Simulation summary

WK6P4 (P63mc, #186) by r2SCAN+rVV10 → EFG Vzz (W) 1.31 ×10²¹ V/m², η of the EFG at W 0.00
Zn3CaS4 (P3m1, #156) by r2SCAN → density 3.63 g/cm3, E_compound − E_competing phases 106 meV per atom, cohesive energy (E_coh) 3.53 eV/atom
AlAgCuY (F-43m, #216) by r2SCAN → plasma energy 5.00 eV, root-mean-square Fermi velocity 7.17 ×10⁵ m/s, bulk resistivity × electron mean free path 14.6 ×10⁻¹⁶ Ω m²
BaBAsO5 (P3121) by r2SCAN → highest infrared-active longitudinal optical mode frequency 1120 cm-1